## BaLa(BO3)2 (C2/c)
r2SCAN meta-GGA results
stiffness coefficient c46: -4.5 GPa

## Ca₂MnIrO₆ (calcium manganese iridium oxide) (P2₁/c)
r2SCAN+U results
stiffness coefficient c11: 205 GPa
stiffness coefficient c12: 83.3 GPa
stiffness coefficient c13: 98.3 GPa
stiffness coefficient c22: 204 GPa
stiffness coefficient c23: 93.9 GPa
stiffness coefficient c33: 295 GPa